DFT results

rhombohedral tristrontium tungstate (R-3), Cl-on-O substitution, site 18f at 0.03 0.18 0.41; HSE06 (remark: further charges may be stable); transition level above valence band (+1/0): 4.03 eV; transition level below conduction band (+1/0): 0.71 eV
tetragonal InSbSn2 (I-42d); MS2; volume: 36.2 Å³/atom
monoclinic Cl6Cu2Np (P21/c); HSE06; calculated band gap: 2.27 eV
trigonal BiBr6MgNa (P-31c); r2SCAN shifted to the HSE06 gap + SOC; refractive index at 589 nm (across c): 2.22; refractive index at 589 nm (along c): 2.14
monoclinic HfO2Zr3 (C2/m); SevenNet-0 (machine-learned potential) (remark: doubtful: it relaxed to a cell whose proportions differ from the given one's by over 8%); energy of formation: -1.77 eV/atom
Nb3Te(111) (Pm-3n)/Cr2AlC(0001) (P63/mmc); r2SCAN+rVV10; work of separation: 4.33 J/m²; shortest distance across: 2.52 Å; contact potential: -1.10 eV
LiNbO3-type lithium tantalate, N interstitial, in the growth that favours it most; r2SCAN with HSE06 band edges; formation energy with Fermi level at valence band top (charge +5): -4.30 eV; formation energy with Fermi level at valence band top (charge +4): -3.16 eV; formation energy with Fermi level at valence band top (charge +3): -1.72 eV; formation energy with Fermi level at valence band top (charge 0): 5.42 eV; formation energy with Fermi level at valence band top (charge -1): 8.72 eV; formation energy with Fermi level at valence band top (charge -2): 12.98 eV
tetragonal Al10La2Ni (I4/mmm); r²SCAN; states at the Fermi level per eV per atom of its element (La 5d): 0.34; states at the Fermi level per eV per atom of its element (La 4f): 0.14; states at the Fermi level per eV per atom of its element (Ni 3d): 0.10; states at the Fermi level per eV per atom of its element (Al 3p): 0.16